First-principles data

According to r2SCAN, Ti3In2Sn in P4/mmm has a bulk elastic modulus of 92 GPa.
At the r2SCAN level, the mercury zinc sulfide Hg<sub>2</sub>ZnS<sub>3</sub> in Cmc2<sub>1</sub> shows a dω/dP of the highest-frequency phonon of 7.8 cm-1/GPa, a −∂ln ν/∂ln V for the topmost phonon mode of 1.60, a minimum Grüneisen coefficient of vibrational modes with wavenumbers of at least 50 cm-1 of 0.0 and a bulk modulus B of 64 GPa.
According to r²SCAN+SOC, VIr<sub>2</sub>Rh intermetallic in P4/mmm (-1% biaxial strain in the (110) plane) has a cell volume per atom of 13.5 Å^3/atom.
At the r2SCAN level, MnRhPt<sub>3</sub> intermetallic in Cmcm shows a Mn–Pt nearest-neighbor distance of 2.71 Å, a Rh–Pt nearest-neighbor distance of 2.71 Å and a d<sub>NN</sub>(Pt–Pt) of 2.74 Å.
According to r²SCAN+U, the rubidium plutonium tantalum oxide Rb<sub>2</sub>PuTa<sub>2</sub>O<sub>7</sub> in I4/mmm has a Pu-projected spin moment magnitude from a calculation with spin-orbit coupling of 4.81 μ_B and a total spin mag. moment incl. SO coupling of 5.12 μB per formula unit.
At the HSE06+D3 level, C<sub>2</sub>HgN<sub>2</sub>Se<sub>2</sub> in P2<sub>1</sub>/c shows a theoretical minimum direct energy gap of 3.412 eV.
At the r²SCAN+U level, Ni3V(PO4)4 in Pm shows a magnetic moment per atom of 0.21 μB per atom.
According to r²SCAN+SOC, Cl<sub>2</sub>F<sub>2</sub>Tl<sub>2</sub>Zn in C2/m has a spin-splitting energy ΔE (VB) of 0.00 meV, a valence-band spin-splitting coefficient α of 0.00 eV Å, a spin splitting Δ<sub>CB</sub> of 0.00 meV and a conduction-band spin-splitting coefficient α of 0.00 eV Å.